{"compound": "B2 InY", "method": "GGA-PBEsol", "unit-cell volume [Å³]": 50.60, "number of formula units Z": 1, "volume per atom [Å³]": 25.30}
{"compound": "MgB2SiO6", "space_group": "R-3", "method": "GGA-PBEsol", "unit cell volume (hexagonal axes, Z = 3) [Å³]": 246.5}
{"compound": "HfMoO5", "space_group": "Pm", "method": "GGA-PBEsol", "conventional cell volume (Z = 2) [Å³]": 179.2}
{"compound": "Ti3NbB4", "space_group": "Cm", "method": "GGA-PBEsol", "conventional cell volume [Å³]": 169.6, "number of atoms in the cell": 16}
{"compound": "Ti2FeF9", "space_group": "P-3m1", "method": "GGA-PBEsol", "unit cell volume (Z = 1) [Å³]": 176.2}
{"compound": "Sc2WBiO8", "space_group": "Cmmm", "method": "GGA-PBEsol", "volume of the unit cell (Z = 2) [Å³]": 298.7}
{"compound": "RhMn3Te8", "space_group": "R-3m", "method": "r²SCAN+rVV10", "volume of the unit cell (hexagonal axes, 36 atoms) [Å³]": 958.0, "volume per atom [Å³]": 26.61}
{"compound": "GdRhO3", "space_group": "Cmcm", "method": "r2SCAN meta-GGA", "unit cell volume [Å³]": 228.6, "number of formula units Z": 4}
{"compound": "La3SnO6", "space_group": "R-3", "method": "r2SCAN meta-GGA", "cell volume (hexagonal axes) [Å³]": 1051, "number of atoms in the cell": 60}
{"compound": "Sb2AsTe", "space_group": "C2/m", "method": "HSE06 hybrid DFT", "unit-cell volume [Å³]": 875.3, "number of formula units Z": 8, "volume per atom [Å³]": 27.35}
{"compound": "HoErOsB6", "space_group": "Pbam", "method": "DFT-LDA", "cell volume V [Å³]": 362.9, "number of atoms in the cell": 36}
{"compound": "Y4InN3", "space_group": "P63/mmc", "method": "r2SCAN meta-GGA", "unit cell volume [Å³]": 285.9, "number of formula units Z": 2}
{"compound": "Ti2Si3C5", "space_group": "R3m", "method": "DFT-LDA", "volume of the unit cell (hexagonal axes, 30 atoms) [Å³]": 333.9}
{"compound": "HfGeN2O", "space_group": "I4mm", "method": "GGA-PBEsol", "cell volume [Å³]": 152.0, "number of atoms in the cell": 10}
{"compound": "CuHgTe2", "space_group": "I-42d", "method": "r2SCAN meta-GGA", "unit-cell volume [Å³]": 472.6, "number of formula units Z": 4}
{"compound": "Ge3Si5", "space_group": "Cm", "method": "PET-OMAD-S (machine-learned potential)", "cell volume V [Å³]": 334.4, "number of formula units Z": 2}
{"compound": "MnAuSb2", "space_group": "Pm", "method": "r2SCAN meta-GGA", "unit cell volume (Z = 1) [Å³]": 87.84}
{"compound": "Ba3Ag4As4", "space_group": "Immm", "method": "r²SCAN+rVV10", "cell volume V [Å³]": 537.0, "number of formula units Z": 2, "volume per atom [Å³]": 24.41}
{"compound": "chi-WCo3", "method": "BEEF-vdW", "volume of the unit cell (Z = 2) [Å³]": 93.17}
{"compound": "TiZrGe", "space_group": "P4/nmm", "method": "HSE12s+SOC", "unit cell volume [Å³]": 110.0, "number of atoms in the cell": 6, "volume per atom [Å³]": 18.33}
{"compound": "Pb4Nb2O9", "space_group": "P-3m1", "method": "SevenNet-0 (machine-learned potential)", "unit-cell volume [Å³]": 248.5, "number of atoms in the cell": 15, "volume per atom [Å³]": 16.57}
{"compound": "Fe4CoGeAs3", "space_group": "Cm", "method": "r2SCAN meta-GGA", "cell volume (Z = 2) [Å³]": 275.6, "volume per atom [Å³]": 15.31}
{"compound": "Sc3Cu2", "space_group": "P4/mbm", "method": "r2SCAN meta-GGA", "unit-cell volume (10 atoms) [Å³]": 189.4, "volume per atom [Å³]": 18.94}
{"compound": "NaSnF2Br", "space_group": "P2_1/m", "method": "GGA-PBEsol", "unit-cell volume (10 atoms) [Å³]": 204.4, "volume per atom [Å³]": 20.44}